DFT results

- Cs5 Na1 Se3 (P-62m, hexagonal): PBEsol unit cell volume (9 atoms) 397.0 Å³, volume per atom 44.11 Å³